Compound	Space group	System	Theory	Remark	Result
NaLi3SiO4	I41/a	Si on Li's site, site 16f at 0.03 0.09 0.56	HSE06	-	(+3/+1) defect level above the top of the valence band 4.01 eV; (+3/+1) defect level below the bottom of the conduction band 2.47 eV
Mg2CdZn2O5	R-3m, No. 166	uniaxial [1-100] strain of +1.5%	PBEsol	-	lowest zone-centre optic mode frequency (negative when imaginary) 70.89 1/cm
SmMg2H7	P4_12_12, No. 92	-	r2SCAN	-	low-frequency dielectric constant 20.9
Sn2Cu5S7	C2	+1.2% biaxial strain in the (100) plane	r2SCAN	-	mean density of states in a window of roughly ±0.4 eV centred on EF 0.385 states/eV per atom; E_strained − E_unstrained 1.507 meV atom⁻¹; mean in-plane stress (negative in compression) 1.107 GPa
SrSb2O6(11-20) [P-31m]/NiF2(101) [P4_2/mnm] interface	-	-	r²SCAN+rVV10 with HSE06 band edges	-	valence band offset ΔEv (positive if lower in the substrate) -0.972 eV; conduction band offset ΔEc (positive if lower in the substrate) -2.11 eV
KCrV2O7	P2/c, No. 13	-	r²SCAN+U	-	magnetization M 0.27 μB per atom
BaOsH9	P6_3/mmc, No. 194	-	r2SCAN	-	plasma frequency 2.34 eV; vF,rms 4.43 ×10⁵ m/s; ρ0λ product 41.5 ×10⁻¹⁶ Ω m²; minimum unscreened plasma frequency 0.98 eV; maximum plasma energy ħω_p 3.81 eV; resistivity–mean free path product along the best axis 16.1 ×10⁻¹⁶ Ω m²
SrY5Te6	C2/m, No. 12	-	r²SCAN+rVV10	-	DOS(EF) (with SOC) 0.46 per eV per atom
Rb2Al2Sb3	C2/m	-	r²SCAN+rVV10	-	Rb rms displacement from equilibrium along a, ⟨u_a²⟩^(1/2), at 298 K 0.150 angstrom; root mean square displacement (RMSD) of Rb along the crystallographic b axis at 298 K 0.168 angstrom; rms thermal displacement of Rb atoms parallel to c at 298 K 0.144 angstrom; Al rms displacement from equilibrium along a, ⟨u_a²⟩^(1/2), at 298 K 0.122 angstrom; root mean square displacement (RMSD) of Al along the crystallographic b axis at 298 K 0.135 angstrom; rms thermal displacement of Al atoms parallel to c at 298 K 0.116 angstrom
Bi3FeCr2O12	C2/c, No. 15	-	HSE06	-	theoretical band-gap energy 2.83 eV
SrIn5	F-43m, No. 216	-	rMS-RPBEl	doubtful	mean density of states in a window of roughly ±0.2 eV centred on EF 0.481 states/eV per atom
Pt8Zn2Ga	C2/m	-	r2SCAN	-	plasma frequency 3.47 eV; vF,rms 3.05 ×10⁵ m/s; ρ0λ product 15.6 ×10⁻¹⁶ Ω m²; minimum unscreened plasma frequency 3.35 eV; maximum plasma energy ħω_p 3.60 eV; resistivity–mean free path product along the best axis 13.2 ×10⁻¹⁶ Ω m²
GeW2O8	P2/c	-	HSE06	-	cell volume per atom 11.2 Å^3/atom
InSi23	Pm-3n	-	r2SCAN	-	phonon cutoff frequency 470 1/cm; phonon band centre 307 1/cm; Debye temperature ΘD based on the mean phonon frequency ⟨ω⟩ 590 K; width of the largest phonon bandgap 0 1/cm; vibrational zero-point energy 57.2 meV atom⁻¹; specific heat capacity at constant volume cV (T = 298 K) 0.643 J/(g K)
TiCrSb	Pnma, No. 62	-	r2SCAN	-	average volume of titanium atoms by Bader partitioning 12.7 Å3; average volume of chromium atoms by Bader partitioning 14.2 Å3; average volume of antimony atoms by Bader partitioning 28.0 Å3
ordered In0.8Ga0.2Sb	R-3m, No. 166	under 3 GPa pressure	HSE06	-	mean density of states in a window of roughly ±0.2 eV centred on EF 0.484 states/eV per atom